Calculated properties

With revPBE+D3, we obtain for spinel Sc2CdS4 a conventional cell volume (Z = 8) of 1207 Å³.
With DFT-PBE, we obtain for K2CdHgCl6 (space group P4/mmm) a cell volume (10 atoms) of 289.1 Å³.
Calculations on Ga3Cu2Hf3 (space group No. 63) with DFT-r2SCAN yield a unit cell volume of 529.3 Å³ and a number of atoms in the cell of 32.
Calculations on Ti4CuNi2Pt (space group No. 99) with MACE-MPA-0 (machine-learned potential) yield a volume of the unit cell (Z = 1) of 114.5 Å³.
With DFT-r2SCAN, we obtain for AlGa5Sb3As3 (space group No. 156) a volume of the unit cell of 311.4 Å³ and a number of formula units Z of 1.
With DFT-r2SCAN, we obtain for ZrRhNiZn (space group F-43m) a cell volume V of 235.7 Å³ and a number of formula units Z of 4.
Calculations on TaP (space group No. 63) with SCAN yield a unit cell volume (Z = 4) of 121.2 Å³.
With DFT-PBE, we obtain for PdK2Br4 (space group No. 139) a cell volume of 464.2 Å³ and a number of formula units Z of 2.